When Pd5La2Ge in I4mm is calculated with DFT-r2SCAN, the sunlight absorbed by an opaque piece is 46 %, the daylight through a 10 nm film is 26 %, the width of hyperbolic range is 0.00 eV and the mean interband ε2 from 800 to 2500 nm is 38.
We ran DFT-r2SCAN on YAsSe in Pnma and found that its sunlight absorbed by an opaque piece is 56 %, its daylight through a 10 nm film is 34 %, its width of hyperbolic range is 0.00 eV and its mean interband ε2 from 800 to 2500 nm is 16.